Simulation summary

r²SCAN predicts that MgCdTe2 in P3m1 has a valence band edge slope dE_v/dT at 300 K with fixed lattice parameters of 0.29 meV/K, a zero-point renormalization of the valence band maximum at fixed lattice parameters of 35 meV and a fixed-lattice ΔE_VBM(300 K) of 105 meV.
r2SCAN+rVV10 predicts that C8H20AsLiO4 in C2/c (6 GPa) has a magnetic moment of 0.06 μ_B/atom.
r2SCAN with HSE06 band edges predicts that a vacant O site in NiAs-type BaO in P6_3/mmc (optimal growth conditions for forming the defect) (remark: further charges may be stable) has a defect formation energy at the valence band maximum (q = +2) of -4.71 eV, a defect formation energy at the valence band maximum (q = +1) of -2.57 eV and a defect formation energy at the valence band maximum (q = 0) of 0.78 eV.
r2SCAN shifted to the HSE06 gap gives WFeSn in F-43m a linear absorption coefficient (direct transitions, 589 nm) of 20 per μm and a theoretical maximum power conversion efficiency of a 0.5 μm thick solar cell from direct absorption of 11.6 %.